formula  symmetry  system  functional  zero-frequency IPA refractive index n(0)  long-wavelength birefringence in the independent-particle approximation
rhombohedral NiPdO<sub>3</sub>  R-3  gap: own, wavelength: 496, thickness: 200  r2SCAN+U with independent particles and r2SCAN+U's gap, at long wavelengths  3.25  0.007